First-principles data

According to r2SCAN+U, CeCrO6Sb (P-31c) has an average atomic basin volume of cerium from Bader analysis of 16.1 Å³, an average atomic basin volume of chromium from Bader analysis of 7.6 Å³, an average atomic basin volume of antimony from Bader analysis of 8.9 Å³ and an average atomic basin volume of oxygen from Bader analysis of 13.4 Å³.

According to r2SCAN+U, Cr2SiO4 (Fddd) (at 300 K) has a median v_g of heat-carrying phonons along the κ_max direction of 3.3 km s⁻¹ and a median phonon scattering time for heat-carrying modes in the direction of best heat conduction of 12 ps.

According to r²SCAN, AlPd3Zn2 (P-3m1) has a palladium 4d occupation number per atom of 9.5, a barycentre of the filled part of the Pd 4d band referenced to the Fermi energy of -3.62 eV, a zinc 3d occupation number per atom of 10, a barycentre of the filled part of the Zn 3d band referenced to the Fermi energy of -7.62 eV, an aluminum 3p occupation number per atom of 2.5 and a barycentre of the filled part of the Al 3p band referenced to the Fermi energy of -3.96 eV.

According to r²SCAN, Hf3Ru4Ge (Pmmm) has an electronic density of states N(E_F) with SO coupling of 0.08 per eV per atom.

According to r²SCAN, MgRh2Sn (P4/mmm) has an intraband plasma frequency of 3.67 eV, an rms band velocity at the Fermi level of 5.68 ×10⁵ m/s, a product of electrical resistivity ρ and carrier mean free path λ of 23.9 ×10⁻¹⁶ Ω m², a lowest plasma frequency ω_p of 3.25 eV, an ω_p,max of 4.40 eV and a ρ_0λ along the best axis of 15.6 ×10⁻¹⁶ Ω m².

At the r²SCAN level, Y2InH (P4/nmm) (remark: the magnetic order is undecided) shows a largest atomic magnetic moment of 0.12 Bohr magnetons, a J_s of 0.04 T, a magnitude of the spin polarization at the Fermi level of 51 % and a min(E_non-FM) − E_FM of 4 meV per magnetic atom.

At the PET-OMat-S+D3(BJ) (machine-learned potential) level, Ga2MoWO8F2 (P-4m2) (-1.6% uniaxial strain along [100]) shows an average volume per atom of 13.4 Å³ per atom.

At the r²SCAN level, the (1 0 0) surface plane of CoFe3 (P4/mmm) (FeCo-terminated, with 2 Fe beneath) shows a WF of 4.85 eV.

At the r2SCAN+U level, LaBi3Fe4O12 (Pm) shows a net magnetic moment μ of 0.00 μB per atom.

According to r2SCAN+rVV10, CsVSe3 (C2221) has a reflectivity at 450 nm of 25 %, a reflectivity at 550 nm of 33 %, a reflectivity at 633 nm of 37 % and a reflectivity at 650 nm of 37 %.

At the r2SCAN+SOC level, holes in Ba3N2Sb2Sr3 (P63/mmc) (remark: The undoped crystal's own electrons and holes change the coefficient by 10 μV/K or more up to 10¹⁸ per cm³ at 900 K, and the second set's often at heavier doping and lower temperature too. Those values hang on the gap, and on giving electrons and holes the same relaxation time. r2SCAN usually makes a gap too narrow. HSE06 gives these bands a gap of 1.25 eV) shows a max. power factor/τ (Seebeck magnitude ≥ 100 μV/K, T = 300 K) of 2.4 ×10¹⁰ W/(m K² s) and a max. power factor/τ (Seebeck magnitude ≥ 100 μV/K, T = 600 K) of 12 ×10¹⁰ W/(m K² s).

According to r²SCAN, MgSmTl (P-62m) has a ⟨q_Bader⟩(Sm) of 1.37 e, a ⟨q_Bader⟩(Mg) of 1.33 e and a ⟨q_Bader⟩(Tl) of -2.70 e.